First-principles data

compound	symmetry	case	theory	remark	result
triclinic CoAgGaSe2S	P1, #1	-	PBEsol	not the ground state	volume 21.2 Å3/atom
monoclinic AlCrW2O8	P2/c, #13	-	r2SCAN+U	-	distance to the convex hull 48 meV atom⁻¹; theoretical density 7.74 g cm⁻³
rhombohedral MgIn2IrO6	R3, #146	-	r2SCAN	-	K/μ 2.39; longitudinal elastic wave velocity (vl) 5.78 km/s; S-wave velocity VS 2.99 km/s; average sound velocity 3.35 km/s; Debye temperature θD 441 K; κ_min 1.3 W/mK
tetragonal Rb2TeO2F4	I4/m, #87	-	PBEsol	-	electron effective mass 0.89 m0
orthorhombic YSc4As5	Immm, #71	-	r2SCAN	-	real part of the dielectric constant at a wavelength of 633 nm 8.7; imaginary part of the dielectric constant at a wavelength of 633 nm 14
MoxW1−xSe2 (x = 0.5)/PtSTe heterobilayer	-	-	r2SCAN+rVV10	-	adhesion energy 16.0 meV/Å²; vdW gap width 3.69 Å; interfacial dipole shift 0.0773 eV
trigonal KTlZrBr6	P-31c, #163	-	r2SCAN+rVV10	-	Zr-site Vzz 0.112 ×10²¹ V/m²; ηQ(Zr) 0.00; magnitude of the Zr quadrupole coupling constant 0.475 MHz; highest-frequency Zr NQR line 0.142 MHz; Br-site Vzz 12.8 ×10²¹ V/m²; ηQ(Br) 0.72
rhombohedral Ti4Co3	R-3, #148	neutral Vac_Ti defect (next to 7 Co and 7 Ti), 28-atom cell	r2SCAN	-	density of electronic states g(E) within roughly 0.4 eV on either side of the Fermi level 0.742 states/eV per atom; spin polarisation near the Fermi level 40.72 %; net magnetic moment of the simulation cell (spin only) 10.42 Bohr magnetons; highest spin moment of any atom 1.374 Bohr magnetons
orthorhombic CsFeBP3O11	Pnma, #62	-	r2SCAN+U	-	incompressibility 90 GPa
AgInS2	Pna21	F on S's site, site 4a at 0.09 0.13 0.38, in the growth that favours it most	r2SCAN with HSE06 band edges	further charges may be stable	defect formation energy of the +1 charge state for EF at the valence band edge -0.06 eV; defect formation energy of the -1 charge state for EF at the valence band edge 2.98 eV
Rb2Ag2CaBr6	C2/m	-	r2SCAN+rVV10	-	Ca-site Vzz 1.32 ×10²¹ V/m²; ηQ(Ca) 0.54; magnitude of the Ca quadrupole coupling constant 1.30 MHz; highest-frequency Ca NQR line 0.271 MHz
tetragonal Au5Al3	P4/mmm, #123	-	r2SCAN	-	C11 155 GPa; C12 130 GPa; C13 117 GPa; C33 267 GPa; C44 37.3 GPa; C66 17.9 GPa
triclinic Ag16Cd8IrSi7O32	P1, #1	-	r2SCAN	-	incompressibility 82 GPa
tetragonal CuO	P42/mmc, #131	-	r2SCAN	-	Curie-Weiss temperature θCW -246 K
monoclinic PdPt2Bi4	C2/m, #12	-	r2SCAN+rVV10	-	average Bader volume of Pd 19.1 Å^3; average Bader volume of Pt 23.5 Å^3; average Bader volume of Bi 26.3 Å^3
cubic Li2PdH6	Fm-3m, #225	-	LDA	-	mh* (harmonic average over directions) 0.505 m0; arithmetic mean of the Voigt and Reuss shear moduli 28.48 GPa; aggregate Young's modulus Y (VRH) 67.98 GPa; single-crystal elastic constant C11 66.92 GPa; single-crystal elastic constant C12 22.00 GPa
triclinic Hf2ON2	P1, #1	-	r2SCAN	-	distance to the convex hull 9 meV atom⁻¹; cohesive energy 7.49 eV atom⁻¹; theoretical density 10.5 g cm⁻³; SOC-corrected formation energy -2.457 eV atom⁻¹
tetragonal MnPdPtIn	I-4m2, #119	-	r2SCAN	-	average Bader volume of Mn 11.2 Å^3; average Bader volume of Pd 17.7 Å^3; average Bader volume of Pt 21.3 Å^3; average Bader volume of In 14.8 Å^3
monoclinic ZnMnGe2O6	P21/c, #14	-	r2SCAN+U	-	average Bader volume of Zn 10.0 Å^3; average Bader volume of Mn 9.9 Å^3; average Bader volume of Ge 7.9 Å^3; average Bader volume of O 14.4 Å^3
orthorhombic Sc2AgGa3	Pmm2, #25	-	PET-OMat-S (machine-learned potential)	-	enthalpy of formation -0.51 eV atom⁻¹
triclinic PtTa2Te6	P-1, #2	-	r2SCAN+D3(BJ)	-	density of electronic states g(E) within roughly 0.2 eV on either side of the Fermi level 0.453 states/eV per atom
tetragonal Ca6ZnAl	I4/mmm, #139	(100) facet, 13.2 Å film	r2SCAN+rVV10	-	WF 3.02 eV
X1-Lu2SiO5	-	Si_i defect, in the growth that favours it most	r2SCAN with HSE06 band edges	-	defect formation energy of the -2 charge state for EF at the valence band edge 15.46 eV
NbS2H	-	nanosheet, two layers, parallel, S over S	r2SCAN+D3(BJ)	-	adhesion energy between the two layers 0.269 J m-2
amorphous Sn0.31Zn0.3Si0.24Ga0.15O1.625	-	-	r2SCAN+rVV10	a learned potential made the glass	harmonic phonon specific heat at 100 K 0.200 J/g·K; harmonic phonon specific heat at 150 K 0.295 J/g·K; harmonic phonon specific heat at 200 K 0.370 J/g·K; harmonic phonon specific heat at 250 K 0.427 J/g·K; harmonic phonon specific heat at 300 K 0.471 J/g·K; harmonic phonon specific heat at 400 K 0.532 J/g·K
Ti2CoPt	P4/mmm	-	r2SCAN	-	volume-normalised absorption cross-section of a small spherical particle in water over 400–700 nm 13 μm²/μm³; volume-normalised absorption cross-section of a small spherical particle in water over 700–1350 nm 4.6 μm²/μm³
rhombohedral Au4HgP10	R3m, #160	-	r2SCAN	-	mean imaginary part of the interband dielectric function from 800 to 2500 nm 8.2
La2CoRuO6	P21/c	-	HSE06	-	theoretical Eg (direct) 1.86 eV
monoclinic ordered SrSe0.25S0.75	C2/m, #12	S_i defect	r2SCAN+rVV10 with HSE06 band edges	-	E(+/0) - E_VBM 0.45 eV; E_CBM - E(+/0) 2.83 eV; E(0/2-) - E_VBM 3.04 eV; E_CBM - E(0/2-) 0.23 eV
double perovskite Cs2NaBiCl6	-	on the r2SCAN+rVV10 structure	G0W0@r2SCAN	-	theoretical Eg (direct) 6.41 eV
Gd3BiO7	P-1	-	r2SCAN	-	volume 14.4 Å3/atom
tetragonal ordered Ba0.5Ca0.5HgF4	I-4m2, #119	-	r2SCAN	-	conduction-band effective mass parallel to the ab plane 0.57 m0; electron effective mass along c 0.56 m0